Calculated properties

PET-MAD-S 1.6 (machine-learned potential) predicts that Al₂Mg₃N₄ [C2/c, no. 15] has a conventional cell volume of 390.6 Å³, a number of formula units Z of 4 and a volume per atom of 10.85 Å³.

DFT (r2SCAN) predicts that Ag₂Cu₅ [C2/m, no. 12] has a unit cell volume (Z = 2) of 184.4 Å³.